Computed values

Hf1 O5 W1 [Pmn21, no. 31]
functional: PET-OMAD-S (machine-learned potential)
unit cell volume: 197.5 Å³
number of formula units Z: 2

wurtzite-derived beta-CuGaO2
functional: HSE
unit cell volume: 192.2 Å³
number of formula units Z: 4

Ag1 Cu2 Ti1 W1 [I4mm, no. 107]
functional: GGA-PBEsol
unit cell volume (Z = 2): 141.2 Å³

La4Ni2Zn2BC [I4/mmm]
functional: GGA-PBEsol
unit cell volume (20 atoms): 419.4 Å³
volume per atom: 20.97 Å³

Ag2 Ca3 Cu1 [P4/mmm, no. 123]
functional: GGA-PBEsol
unit cell volume: 138.8 Å³
number of formula units Z: 1
volume per atom: 23.14 Å³

Be4 Ge1 Sn1 [R-3m, no. 166]
functional: r²SCAN
unit cell volume (hexagonal axes): 261.4 Å³
number of formula units Z: 3

B2 Ba1 Be2 F2 O6 Zn1 [P-3, no. 147]
functional: r²SCAN
unit cell volume: 140.7 Å³
number of atoms in the cell: 14
volume per atom: 10.05 Å³

monoclinic KClO3
functional: PBE0
unit cell volume (Z = 2): 181.5 Å³
volume per atom: 18.15 Å³